Calculated properties

MoIrZn in P4mm, tetragonal by MS1 => cell volume V 85.43 Å³, number of atoms in the cell 6
NaGaSiO4 in I-4 by LDA => cell volume V 178.6 Å³, number of atoms in the cell 14, volume per atom 12.76 Å³
Ca2SiS4 in Ama2 by r2SCAN => cell volume V 635.9 Å³, number of atoms in the cell 28
ordered Hf0.5Zr0.5I2 in P2/m, monoclinic by r²SCAN+rVV10 => cell volume V (6 atoms) 184.1 Å³